Computed values

Q: What does r2SCAN with HSE06 band edges give for the CaAg/AlN (0001) interface (remark: this method failed its lab check)?
A: The electron injection barrier is 2.15 eV and the hole injection barrier is 3.46 eV.

Task: estimate the HSE06 result for monoclinic Ge6SSe4Te in Cm, No. 8 (at a pressure of 1.5 GPa).
Answer: V/N 23 A^3/atom

Task: estimate the r2SCAN+U result for rhombohedral Zn2FeCr3O8 (zinc iron chromium oxide) in R-3m, No. 166 (calculated at 300 K).
Answer: lattice thermal conductivity κ_L of an individual 100 nm crystallite along the a axis 13 W/(m·K), single-grain lattice thermal conductivity κ_l (b axis, 100 nm grain) 13 W/(m·K) and κ_L ∥ c (within one 100 nm grain) 12 W/(m·K)

Q: What does r2SCAN+rVV10 give for orthorhombic Bi3YO4Cl4 in Pmm2, No. 25?
A: The electron effective mass m_e* along the a direction is 0.32 m_0, the electron effective mass along b is 0.32 m_0 and the electron effective mass along c is 0.46 m_0.